DFT results

monoclinic Ra4Ba2Hf5TiO18 (C2/m, No. 12) by r²SCAN => computed minimum vertical gap between the valence and conduction bands 3.16 eV
monoclinic K2BaCd2Te4 (C2/m, No. 12) by HSE06 => computed minimum vertical gap between the valence and conduction bands 2.06 eV, computed Eg^SOC 1.82 eV, computed minimum vertical band gap in the presence of SOC 1.86 eV